{"formula": "NaAgO (sodium silver oxide)", "sg": "I4/mmm, #139", "xc": "r²SCAN", "effective mass of holes in the a–b plane [mₑ]": 7.6, "c-axis hole mass mh,c [mₑ]": 2.6}
{"formula": "BaCd(SeO4)2", "sg": "R-3, #148", "xc": "r²SCAN", "effective mass of holes in the a–b plane [mₑ]": 4.1, "c-axis hole mass mh,c [mₑ]": 15}
{"formula": "Ba2PtO3 (barium platinum oxide)", "sg": "Immm, #71", "xc": "r²SCAN", "m*h,b [mₑ]": 0.82, "effective hole mass parallel to a [mₑ]": 2.0}
{"formula": "Hf2Ni2AlSb (hafnium nickel aluminum antimonide)", "sg": "I-42d, #122", "xc": "r²SCAN", "effective mass of holes in the a–b plane [mₑ]": 1.2, "c-axis hole mass mh,c [mₑ]": 1.6}
{"formula": "AgRhF4 (silver rhodium fluoride)", "sg": "P21/c, #14", "xc": "r²SCAN", "mh* at 9° from [101] [mₑ]": 1.3, "m*h,b [mₑ]": 3.6, "mh* at 18° from [10−1] [mₑ]": 5.2}
{"formula": "La5AgS8 (lanthanum silver sulfide)", "sg": "I-4, #82", "xc": "r²SCAN", "effective mass of holes in the a–b plane [mₑ]": 0.87, "c-axis hole mass mh,c [mₑ]": 33}
{"formula": "MnGa2I2Cl6", "sg": "C2/m", "xc": "r2SCAN+U+rVV10", "mh* (3° from c*) [mₑ]": 3.8, "hole effective mass at 3° from the a axis [mₑ]": 10, "m*h,b [mₑ]": 18}
{"formula": "GaPaMoO6 (gallium protactinium molybdenum oxide)", "sg": "P42nm, #102", "xc": "r²SCAN", "effective mass of holes in the a–b plane [mₑ]": 4.2, "c-axis hole mass mh,c [mₑ]": 1.6}